Simulation summary

Crystal; Symmetry; Method; Result
Sc2MgIr; P4/mmm; r²SCAN; "bare plasma frequency ωpl 3.83 eV; RMS Fermi velocity 4.16 ×10⁵ m/s; ρλ 14.7 ×10⁻¹⁶ Ω m²; minimum unscreened plasma frequency 2.76 eV; largest intraband plasma frequency 4.27 eV; resistivity × MFP along the best axis 12.5 ×10⁻¹⁶ Ω m²"
Mg₂Rh₄GaGe; P4/mmm; r²SCAN; "bare plasma frequency ωpl 4.60 eV; RMS Fermi velocity 7.52 ×10⁵ m/s; ρλ 20.1 ×10⁻¹⁶ Ω m²; minimum unscreened plasma frequency 4.48 eV; largest intraband plasma frequency 4.66 eV; resistivity × MFP along the best axis 19.7 ×10⁻¹⁶ Ω m²"
NbVSb4; Cm; r²SCAN; "bare plasma frequency ωpl 1.19 eV; RMS Fermi velocity 2.75 ×10⁵ m/s; ρλ 102 ×10⁻¹⁶ Ω m²; minimum unscreened plasma frequency 0.97 eV; largest intraband plasma frequency 1.38 eV; resistivity × MFP along the best axis 81.1 ×10⁻¹⁶ Ω m²"
Zr₂CuZn₆; P-3m1; r²SCAN; "bare plasma frequency ωpl 4.27 eV; RMS Fermi velocity 4.71 ×10⁵ m/s; ρλ 13.4 ×10⁻¹⁶ Ω m²; minimum unscreened plasma frequency 4.20 eV; largest intraband plasma frequency 4.40 eV; resistivity × MFP along the best axis 12.4 ×10⁻¹⁶ Ω m²"
LaMgCu2Si2; P-3m1; r²SCAN; "bare plasma frequency ωpl 4.35 eV; RMS Fermi velocity 5.91 ×10⁵ m/s; ρλ 16.6 ×10⁻¹⁶ Ω m²"
Sr₃FeTc₂O₉; P-3m1; r2SCAN+U; "bare plasma frequency ωpl 1.52 eV; RMS Fermi velocity 2.13 ×10⁵ m/s; ρλ 46.7 ×10⁻¹⁶ Ω m²; minimum unscreened plasma frequency 0.21 eV; largest intraband plasma frequency 1.86 eV; resistivity × MFP along the best axis 31.3 ×10⁻¹⁶ Ω m²"
Sc₈IrAl₂; Immm; r²SCAN; "bare plasma frequency ωpl 2.37 eV; RMS Fermi velocity 2.43 ×10⁵ m/s; ρλ 23.0 ×10⁻¹⁶ Ω m²; minimum unscreened plasma frequency 1.74 eV; largest intraband plasma frequency 2.80 eV; resistivity × MFP along the best axis 16.8 ×10⁻¹⁶ Ω m²"
Ba₂PdAu₃Al₄; P-4m2; r²SCAN; "bare plasma frequency ωpl 4.18 eV; RMS Fermi velocity 5.26 ×10⁵ m/s; ρλ 15.8 ×10⁻¹⁶ Ω m²; minimum unscreened plasma frequency 3.22 eV; largest intraband plasma frequency 4.59 eV; resistivity × MFP along the best axis 12.9 ×10⁻¹⁶ Ω m²"
Y₂Fe₅C₄; Fmmm; r²SCAN; "bare plasma frequency ωpl 2.60 eV; RMS Fermi velocity 2.44 ×10⁵ m/s; ρλ 18.8 ×10⁻¹⁶ Ω m²; minimum unscreened plasma frequency 2.29 eV; largest intraband plasma frequency 2.83 eV; resistivity × MFP along the best axis 16.1 ×10⁻¹⁶ Ω m²"
TaIrGa; P-62m; r²SCAN; "bare plasma frequency ωpl 3.19 eV; RMS Fermi velocity 4.17 ×10⁵ m/s; ρλ 21.2 ×10⁻¹⁶ Ω m²; minimum unscreened plasma frequency 2.28 eV; largest intraband plasma frequency 4.49 eV; resistivity × MFP along the best axis 11.6 ×10⁻¹⁶ Ω m²"
Mg6PdIn3; P21/m; r²SCAN; "bare plasma frequency ωpl 5.62 eV; RMS Fermi velocity 8.59 ×10⁵ m/s; ρλ 14.4 ×10⁻¹⁶ Ω m²; minimum unscreened plasma frequency 4.95 eV; largest intraband plasma frequency 6.12 eV; resistivity × MFP along the best axis 12.4 ×10⁻¹⁶ Ω m²"
LaAuGaAl2; Imm2; r²SCAN; "bare plasma frequency ωpl 4.20 eV; RMS Fermi velocity 7.63 ×10⁵ m/s; ρλ 22.4 ×10⁻¹⁶ Ω m²; minimum unscreened plasma frequency 3.97 eV; largest intraband plasma frequency 4.41 eV; resistivity × MFP along the best axis 20.7 ×10⁻¹⁶ Ω m²"
Y₈SiTe₃Se₃; R-3m; r2SCAN+rVV10; "bare plasma frequency ωpl 2.34 eV; RMS Fermi velocity 3.56 ×10⁵ m/s; ρλ 35.2 ×10⁻¹⁶ Ω m²; minimum unscreened plasma frequency 1.81 eV; largest intraband plasma frequency 2.57 eV; resistivity × MFP along the best axis 29.6 ×10⁻¹⁶ Ω m²"
ScPd₅In₄; P4/mmm; r²SCAN; "bare plasma frequency ωpl 6.04 eV; RMS Fermi velocity 8.14 ×10⁵ m/s; ρλ 11.4 ×10⁻¹⁶ Ω m²; minimum unscreened plasma frequency 5.15 eV; largest intraband plasma frequency 6.44 eV; resistivity × MFP along the best axis 10.2 ×10⁻¹⁶ Ω m²"
Ag2Zn2Ga5; P-1; r²SCAN; "bare plasma frequency ωpl 6.62 eV; RMS Fermi velocity 10.6 ×10⁵ m/s; ρλ 12.7 ×10⁻¹⁶ Ω m²; minimum unscreened plasma frequency 5.04 eV; largest intraband plasma frequency 7.86 eV; resistivity × MFP along the best axis 9.62 ×10⁻¹⁶ Ω m²"
Sr₂ZrTaO₆; C2/m; r²SCAN; "bare plasma frequency ωpl 3.48 eV; RMS Fermi velocity 5.29 ×10⁵ m/s; ρλ 21.4 ×10⁻¹⁶ Ω m²; minimum unscreened plasma frequency 3.34 eV; largest intraband plasma frequency 3.59 eV; resistivity × MFP along the best axis 20.5 ×10⁻¹⁶ Ω m²"
Y₄MgAl₃; P4/mmm; r²SCAN; "bare plasma frequency ωpl 3.33 eV; RMS Fermi velocity 4.65 ×10⁵ m/s; ρλ 21.8 ×10⁻¹⁶ Ω m²; minimum unscreened plasma frequency 3.31 eV; largest intraband plasma frequency 3.34 eV; resistivity × MFP along the best axis 21.2 ×10⁻¹⁶ Ω m²"
Ag₆Au₅Bi; Cmmm; r²SCAN; "bare plasma frequency ωpl 5.61 eV; RMS Fermi velocity 8.74 ×10⁵ m/s; ρλ 14.4 ×10⁻¹⁶ Ω m²; minimum unscreened plasma frequency 4.96 eV; largest intraband plasma frequency 6.04 eV; resistivity × MFP along the best axis 12.6 ×10⁻¹⁶ Ω m²"
PdAuZnAl; P4mm; r²SCAN; "bare plasma frequency ωpl 8.42 eV; RMS Fermi velocity 12.4 ×10⁵ m/s; ρλ 8.74 ×10⁻¹⁶ Ω m²; minimum unscreened plasma frequency 8.25 eV; largest intraband plasma frequency 8.51 eV; resistivity × MFP along the best axis 8.62 ×10⁻¹⁶ Ω m²"
La₄NiAu; P2₁/m; r²SCAN; "bare plasma frequency ωpl 2.16 eV; RMS Fermi velocity 2.48 ×10⁵ m/s; ρλ 28.3 ×10⁻¹⁶ Ω m²; minimum unscreened plasma frequency 1.86 eV; largest intraband plasma frequency 2.40 eV; resistivity × MFP along the best axis 22.3 ×10⁻¹⁶ Ω m²"
CsRb₂HfBr₈; P2/m; r2SCAN+rVV10; "bare plasma frequency ωpl 1.98 eV; RMS Fermi velocity 10.5 ×10⁵ m/s; ρλ 132 ×10⁻¹⁶ Ω m²; minimum unscreened plasma frequency 0.01 eV; largest intraband plasma frequency 3.43 eV; resistivity × MFP along the best axis 43.8 ×10⁻¹⁶ Ω m²"
Mo₂Pt; I4₁/amd; r²SCAN; "bare plasma frequency ωpl 4.74 eV; RMS Fermi velocity 3.79 ×10⁵ m/s; ρλ 9.02 ×10⁻¹⁶ Ω m²; minimum unscreened plasma frequency 3.64 eV; largest intraband plasma frequency 5.20 eV; resistivity × MFP along the best axis 7.64 ×10⁻¹⁶ Ω m²"
Hf₂ZrNiPd₃As₄; Pm; r²SCAN; "bare plasma frequency ωpl 0.93 eV; RMS Fermi velocity 2.44 ×10⁵ m/s; ρλ 152 ×10⁻¹⁶ Ω m²; minimum unscreened plasma frequency 0.69 eV; largest intraband plasma frequency 1.05 eV; resistivity × MFP along the best axis 107 ×10⁻¹⁶ Ω m²"
MoFeRh6; P4/mmm; r²SCAN; "bare plasma frequency ωpl 4.84 eV; RMS Fermi velocity 4.37 ×10⁵ m/s; ρλ 10.0 ×10⁻¹⁶ Ω m²; minimum unscreened plasma frequency 3.88 eV; largest intraband plasma frequency 5.25 eV; resistivity × MFP along the best axis 8.34 ×10⁻¹⁶ Ω m²"